Calculated properties

* Tl2HgNpI6 (R3): r2SCAN+rVV10 cell volume (hexagonal axes, 30 atoms) 1398 Å³
* LaTaCuSi (P-1): r2SCAN cell volume (Z = 20) 1637 Å³
* Cs<sub>2</sub>Pa<sub>2</sub>PuTe<sub>6</sub> (#12): r2SCAN+rVV10 cell volume 958.3 Å³, number of formula units Z 2
* chalcanthite (CuSO<sub>4</sub>·5H<sub>2</sub>O): vdW-DF-cx cell volume (42 atoms) 361.2 Å³
* SrAu<sub>4</sub>Te (#216): r2SCAN cell volume 527.0 Å³, number of formula units Z 4, volume per atom 21.96 Å³
* Fe<sub>6</sub>Al<sub>2</sub>B (#225): r2SCAN cell volume 422.6 Å³, number of formula units Z 4
* PbSnTe<sub>2</sub> (#166): rev-vdW-DF2 cell volume (hexagonal axes) 402.1 Å³, number of atoms in the cell 12
* sinoite (Si<sub>2</sub>N<sub>2</sub>O): MACE-MPA-0 (machine-learned potential) cell volume (20 atoms) 243.9 Å³, volume per atom 12.20 Å³
* CoCuPd<sub>8</sub> (#65): PBEsol cell volume (Z = 2) 278.2 Å³
* TaWCrC (#164): PBE cell volume 104.9 Å³, number of atoms in the cell 8
* BaMgGa3 (I-4m2): PBEsol cell volume 230.1 Å³, number of atoms in the cell 10
* NbAu2 (P6/mmm): LAK cell volume (3 atoms) 54.25 Å³
* Cs<sub>2</sub>TlBiBr<sub>6</sub> (#83): r2SCAN+rVV10 cell volume (10 atoms) 401.5 Å³
* FeRuSb<sub>2</sub>O<sub>8</sub> (#44): r2SCAN+U cell volume (Z = 2) 269.0 Å³, volume per atom 11.21 Å³
* Ga<sub>4</sub>P<sub>3</sub>As (#38): PBE cell volume 344.5 Å³, number of formula units Z 2
* CsNa<sub>2</sub>TaS<sub>4</sub> (#121): r2SCAN cell volume (Z = 2) 473.7 Å³